{"compound": "CuLa₃Se₇Sn", "space_group": "P6₃, #173", "system": "(101̄2) face", "method": "DFT-r2SCAN", "specific surface energy [J/m2]": 0.6}
{"compound": "GeTe₂Tl", "space_group": "P2₁/c, #14", "system": "(100) face", "method": "r²SCAN+rVV10", "specific surface energy [J/m2]": 0.2}
{"compound": "F₂NaNbO₂", "space_group": "P2₁/c, #14", "system": "(100) face, top layer F, then Na", "method": "DFT-r2SCAN", "specific surface energy [J/m2]": 0.3}
{"compound": "KBiO3", "space_group": "Fd-3m", "system": "(311) surface", "method": "DFT-r2SCAN", "remark": "may be polar", "specific surface energy [J/m2]": 0.8}